Computed values

Within DFT-LDA, half-Heusler LiAlSi (+1% biaxial strain in the (110) plane) (remark: without LO-TO splitting) is found to have a top zone-centre optical mode of 380 1/cm. Within r2SCAN+U+rVV10, rhombohedral Tl₃Ni₂MnCl₉ (space group R3̄m) is found to have a calculated lowest direct bandgap of 2.35 eV. Within r2SCAN+rVV10, orthorhombic Y₇Ir₅Te₈ (space group Amm2) is found to have a net magnetic moment μ of 0.00 μB per atom. Within DFT-LDA, cubic Al (space group Im3̄m) is found to have an attenuation length at a wavelength of 30.4 nm from time-dependent DFT of 378.3 nm, an attenuation length at a wavelength of 58.4 nm from time-dependent DFT of 442.0 nm, a TDDFT reflectance at 30.4 nm of 0.14 % and a TDDFT reflectance at 58.4 nm of 3.4 %. alpha-MgH₂ (-0.5% uniaxial strain along [110]) was studied in AM05, where its total energy per atom referenced to zero strain equals 0.077 meV per atom and its σ (uniaxial, tension positive) equals -0.480 GPa. Within r2SCAN+rVV10, tetragonal Rh₂CuSb (space group I4/mmm) is found to have an E_form of -0.33 eV per atom. Within r²SCAN, cubic CaY₂S₄ (space group Fd3̄m) is found to have an E_form of -2.38 eV per atom. Within GGA-PBEsol, antifluorite K₂Te is found to have a lowest q = 0 optical phonon frequency ν_opt (minus sign if imaginary) of 106.5 1/cm. In the lab, Cu2O (Pn-3m) at ambient pressure shows a band gap of 2.17 eV (300 K, direct). cuprite (Cu₂O) (at 20 GPa) was studied in HSE, where its calculated minimum direct energy gap equals 1.945 eV. orthorhombic CaPt(CN)₂ (space group Cmcm) was studied in r²SCAN, where its E_form equals -0.45 eV per atom. Within GGA-PBEsol, rhombohedral Ru₂Ir₂Co (space group R3m) is found to have an E_form of 0.06 eV per atom. monoclinic K₂VAsO₅ (space group P2₁/m) was studied in r²SCAN, where its net magnetic moment μ equals 0.00 μB per atom.